K2AgAuZrTe4 (space group C222) by r²SCAN -> volume of the conventional unit cell (Z = 2) 605.1 Å³
KLaS2 (space group R-3m) by r²SCAN -> conventional cell volume (hexagonal axes) 350.1 Å³, number of atoms in the cell 12
N (space group C2221) by PET-OMAD-S+D3(BJ) (machine-learned potential) (remark: doubtful: it relaxed to a cell whose proportions differ from the given one's by over 8%) -> unit cell volume 184.0 Å³, number of atoms in the cell 8
Ag4AlGa3Te8 (space group P1) by PET-OMAD-S+D3(BJ) (machine-learned potential) -> cell volume 441.3 Å³, number of atoms in the cell 16, volume per atom 27.58 Å³
RbAg3TeSe (space group P3m1) by r²SCAN -> unit cell volume 203.9 Å³, number of atoms in the cell 6, volume per atom 33.98 Å³
AgSe (space group C2/m) by PET-OMat-S (machine-learned potential) -> cell volume V 182.9 Å³, number of formula units Z 4
Cs2CaTe2 (space group P-3m1) by r²SCAN+rVV10 -> conventional cell volume 218.0 Å³, number of atoms in the cell 5, volume per atom 43.60 Å³
NaBiSe2 (space group R-3m) by MACE-MPA-0 (machine-learned potential) -> unit cell volume (hexagonal axes) 332.3 Å³, number of atoms in the cell 12
SnSi3O8 (space group C2/m) by LDA -> unit cell volume 208.1 Å³, number of atoms in the cell 24
Na2HgO2 (space group I4/mmm) by r²SCAN -> volume of the conventional unit cell 152.3 Å³, number of formula units Z 2
SrSnO3 (space group P4/mbm) by GGA-PBEsol -> unit cell volume 132.2 Å³, number of atoms in the cell 10
MgBe8P6 (space group P21/m) by r²SCAN -> unit cell volume 408.9 Å³, number of formula units Z 2
Ag2In2TeSe3 (space group C2) by r²SCAN-L -> cell volume V 478.5 Å³, number of formula units Z 2, volume per atom 29.91 Å³
pyrite-type PdAs2 by GAM -> volume of the conventional unit cell (Z = 4) 238.3 Å³
β-Sn3N4 (space group P63/m) by CHGNet 0.3.0+D3(BJ) (machine-learned potential) -> cell volume V (Z = 2) 237.8 Å³
BaSrCa (space group Fmm2) by r²SCAN -> unit cell volume (Z = 4) 666.7 Å³, volume per atom 55.56 Å³